Simulation summary

| Compound | Space group | System | Functional | Remark | Defect formation energy E^f for a mid-gap Fermi level [eV] |
|---|---|---|---|---|---|
| ThNBr | P4/nmm, No. 129 | N-site C, under the most favorable growth conditions for the defect | r2SCAN+rVV10 with HSE06 band edges | further charges may be stable | 1.17 |
| RhF3 | R-3c, No. 167 | Rh-site Fe, under the most favorable growth conditions for the defect | r2SCAN with HSE06 band edges | - | 0.21 |
| Cs3Y(PO4)2 | P2_1, No. 4 | Cs vacancy defect, Wyckoff 2a (0.01, 0, 0.3), at the chemical potential limit that most favors the defect | r2SCAN with HSE06 band edges | further charges may be stable | -0.15 |
| YZnAsO | P4/nmm, No. 129 | As-site C, under the most favorable growth conditions for the defect | r2SCAN with HSE06 band edges | - | 2.59 |
| Sr3WO6 | P2_1/c, No. 14 | Sr-site La, Wyckoff 2a (0, 0, 0), at the chemical potential limit that most favors the defect | r2SCAN with HSE06 band edges | further charges may be stable | -1.04 |
| BaAl4S7 | Pmn2_1, No. 31 | S-site Cl, Wyckoff 2a (0, 0.86, 0.52), at the chemical potential limit that most favors the defect | r2SCAN with HSE06 band edges | further charges may be stable | 0.19 |
| HfS2 | R-3m | Fe on Hf's site, in the growth that favours it most | r2SCAN+rVV10 with HSE06 band edges | - | 1.46 |
| Cd3BeS4 | I-42m, No. 121 | Be-site Li, under the most favorable growth conditions for the defect | r2SCAN with HSE06 band edges | - | 0.32 |
| ordered Mg0.2Cd0.8S | I-4, No. 82 | Mg-site Li, under the most favorable growth conditions for the defect | r2SCAN+rVV10 with HSE06 band edges | - | 0.37 |
| CaGeO3 wollastonite | P-1 | F on O's site, site 2i at 0.23 0.64 0.54, in the growth that favours it most | r2SCAN with HSE06 band edges | - | 0.49 |
| Ca2Bi2Se5 | P-3m1, No. 164 | Bi-site Sn, under the most favorable growth conditions for the defect | r2SCAN+rVV10 with HSE06 band edges | - | 0.40 |
| AgZnGaS3 | Cm, No. 8 | Ag-site Sm, under the most favorable growth conditions for the defect | r2SCAN with HSE06 band edges | further charges may be stable | 2.40 |
| WSb2O6 | P-1 | Sn on Sb's site, site 2i at 0.38 0.92 0.33, in the growth that favours it most | r2SCAN with HSE06 band edges | - | 1.65 |
| scheelite-type SrMoO4 | I41/a | Li on Sr's site, in the growth that favours it most | r2SCAN with HSE06 band edges | - | 0.93 |
| KB21H18 | C2, No. 5 | H vacancy defect, 4c site (0.24, 0.78, 0.23), in equilibrium with the host's decomposition products | r2SCAN with HSE06 band edges | - | 1.41 |
| ordered Mg0.4Cd0.2Zn0.4Te | I-4m2, No. 119 | Te-site F, 4f site at (0, 0.5, 0.65), at the chemical potential limit giving the lowest defect formation energy | r2SCAN+rVV10 with HSE06 band edges | - | 1.60 |
| Bi2(SeO3)3 | P2_1/c, No. 14 | Bi self-interstitial, under the most favorable growth conditions for the defect | r2SCAN with HSE06 band edges | further charges may be stable | 3.08 |
| YCo3O6 | C2/m, No. 12 | Y on the Co site, Wyckoff position 4h (0, 0.17, 0.5), chemical potentials set by the host's decomposition phases | r2SCAN with HSE06 band edges | further charges may be stable | 2.84 |
| Ta3SBr7 | Cm, No. 8 | Br-site O, Wyckoff position 4b at (0.18, 0.25, 0.27), most favourable chemical potential limit for the defect | r2SCAN+rVV10 with HSE06 band edges | - | 0.74 |
| enargite-type Cu3SbS4 | - | H interstitial, under the most favorable growth conditions for the defect | r2SCAN with HSE06 band edges | further charges may be stable | 1.35 |
| SrCa5O6 | C2/m, No. 12 | Ca-site Fe, Wyckoff position 4h (0, 0.17, 0.5), at the chemical potential limit most favourable to the defect | r2SCAN with HSE06 band edges | - | 1.25 |
| corundum (Al2O3) | - | Al-site Sb, under the most favorable growth conditions for the defect | r2SCAN with HSE06 band edges | further charges may be stable | 3.81 |
| Al2Mo3O12 | Pbcn | F on O's site, site 8d at 0.24 0.18 0.49, in the growth that favours it most | r2SCAN with HSE06 band edges | further charges may be stable | 0.79 |
| Tb2S3 | Pnma, No. 62 | Tb self-interstitial, under the most favorable growth conditions for the defect | r2SCAN with HSE06 band edges | further charges may be stable | 1.07 |